Computed values

| Crystal | Space group | Functional | Result |
|---|---|---|---|
| Pb2TiO6 | P6_3/mmc | r²SCAN+rVV10 | conventional cell volume (18 atoms) 244.3 Å³ |
| La2AuGe | Amm2 | DFT (PBEsol) | unit cell volume (Z = 2) 212.7 Å³ |
| ScV2Pd4Sb4 | I-42m | DFT (r2SCAN) | cell volume 472.6 Å³; number of atoms in the cell 22 |
| Hf3Ta4Mo4Re | R3m | DFT (r2SCAN) | cell volume V (hexagonal axes, Z = 3) 656.6 Å³ |